First-principles data

When ScVFe [Imma, #74] is calculated with r²SCAN, the avg. Bader charge (Sc) is 1.41 e, the avg. Bader charge (V) is -0.13 e and the avg. Bader charge (Fe) is -1.28 e.